Simulation summary

1. Co2(AsO4)Cl (space group No. 11): GGA-PBE unit cell volume 228.0 Å³, number of atoms in the cell 16, volume per atom 14.25 Å³
2. Li2Y14IrO14I18Cl (space group P-1): r²SCAN conventional cell volume 1300 Å³, number of formula units Z 1
3. shortite Na2Ca2(CO3)3: r²SCAN volume of the conventional unit cell 385.0 Å³, number of formula units Z 2
4. titanium tantalum selenide TiTaSe4 (space group No. 8): r2SCAN+rVV10 unit cell volume (Z = 2) 269.0 Å³
5. SiMoN2 (space group No. 123): revTPSS volume of the conventional unit cell 39.43 Å³, number of formula units Z 1
6. Sb2NAs (space group No. 115): SCAN unit cell volume 97.36 Å³, number of formula units Z 1
7. PbCd4S3Se2 (space group No. 12): GGA-PBEsol cell volume 437.4 Å³, number of formula units Z 2
8. Sr3STe2 (space group No. 139): GGA-PBEsol cell volume V 397.5 Å³, number of formula units Z 2
9. Sr2EuCu2RuO8 (space group P4/mmm): r²SCAN conventional cell volume 170.9 Å³, number of atoms in the cell 14, volume per atom 12.21 Å³
10. strontium palladium oxide SrPdO3 (space group No. 62): r²SCAN volume of the conventional unit cell (Z = 4) 247.2 Å³
11. yttrium ruthenium palladium silicide YRuPdSi2 (space group No. 119): PET-OMat-S (machine-learned potential) volume of the unit cell 167.6 Å³, number of atoms in the cell 10
12. Pb2MgMoO6 (space group I4/m): GGA-PBE cell volume (20 atoms) 258.6 Å³, volume per atom 12.93 Å³
13. Sn5Ge4Si (space group No. 82): r2SCAN+SOC conventional cell volume (20 atoms) 568.8 Å³
14. Sc5Sb4Se (space group No. 87): SOGGA volume of the conventional unit cell (20 atoms) 465.9 Å³
15. InSiTe3 (space group P-31m): rev-vdW-DF2 unit-cell volume 312.8 Å³, number of atoms in the cell 10
16. intermetallic LuRuZn4 (space group No. 216): rVV10 volume of the unit cell (Z = 4) 374.0 Å³
17. lithium beryllium manganese nitride Li3BeMnN4 (space group No. 111): GGA-PBE unit-cell volume (Z = 1) 96.84 Å³
18. D019 Co3Pt (space group No. 194): r²SCAN cell volume V (8 atoms) 96.00 Å³, volume per atom 12.00 Å³
19. strontium hafnium titanium oxide Sr2HfTiO6 (space group No. 87): GGA-PBEsol cell volume 252.2 Å³, number of formula units Z 2
20. intermetallic Ti5Ta2Nb2 (space group No. 2): r²SCAN cell volume 158.4 Å³, number of atoms in the cell 9, volume per atom 17.60 Å³
21. GaAlSb2 (space group P3m1): GGA-PBEsol unit cell volume (12 atoms) 345.9 Å³, volume per atom 28.83 Å³
22. intermetallic W2Mo (space group No. 139): r2SCAN+SOC unit cell volume 94.89 Å³, number of formula units Z 2
23. YTlGeBr6 (space group No. 149): r²SCAN unit-cell volume 325.7 Å³, number of atoms in the cell 9
24. tantalum tungsten rhenium phosphide TaW2ReP4 (space group No. 187): mBEEF unit cell volume 114.5 Å³, number of formula units Z 1